Simulation summary

According to r2SCAN+rVV10, SrAsS₃ (P2₁/c) has an electron density-of-states effective mass of 2.6 m0, a 300 K effective density of conduction-band states NC of 1.1e+20 per cm³, a spacing of the two lowest CBs of 0.13 eV, an effective hole mass of 2.4 m0, an effective hole mass for density of states calculations of 5.2 m0 and an effective DOS Nv (T = 300 K) of 3e+20 per cm³. At the r2SCAN+rVV10 level, alpha-gallium germanium telluride shows an average electron effective mass of 0.22 m0. According to phonons at Γ and the response to a field (r2SCAN), Ga₂SiS (I4̄2d) has a zero-frequency dielectric constant ε(0) given to AMSET of 13.9 and an effective phonon energy for polar optical scattering of 36 meV. At the r2SCAN with HSE06 band edges level, As on Ge's site in GeS2 (I-42d) (in the growth that favours it most) shows a formation energy for EF in the middle of the band gap of 1.17 eV. According to r2SCAN+rVV10, InZn₂AgSe₄ (I4̄) has a volume per atom of 24.8 Å3/atom. At the r2SCAN+U level, CaCrO₅As (C2/c) shows a root mean square displacement (RMSD) of As along the crystallographic a axis at 298 K of 0.061 Å, a b-axis RMS displacement of As at 298 K of 0.061 Å, an As c-axis RMS displacement at 298 K of 0.065 Å, a root mean square displacement (RMSD) of O along the crystallographic a axis at 298 K of 0.082 Å, a b-axis RMS displacement of O at 298 K of 0.084 Å and an O c-axis RMS displacement at 298 K of 0.088 Å. At the r2SCAN+rVV10 level, Rb2CaSn2S4 (C2/m) shows an electron density-of-states effective mass of 0.91 m0, a 300 K effective density of conduction-band states NC of 2.2e+19 per cm³, a spacing of the two lowest CBs of 0.58 eV, an effective hole mass of 0.70 m0, an effective hole mass for density of states calculations of 3.3 m0 and an effective DOS Nv (T = 300 K) of 1.5e+20 per cm³. At the r2SCAN meta-GGA level, Mg₂Sc₂C (R3̄m) shows a slope of ln(magnetic moment) vs. ln(volume) of 0.65 and a K of 58.5 GPa.